DFT results

Compound & Space group & Method & Result \\
\hline
bismuth oxyselenide & I4/mmm & PET-OMAD-S (machine-learned potential) & softest optical mode frequency at q = 0 (negative if unstable) 38.77 cm⁻¹ \\
Al6NP4As & P3m1 & GW (G0W0@HSE06) & calculated direct band gap 1.502 eV \\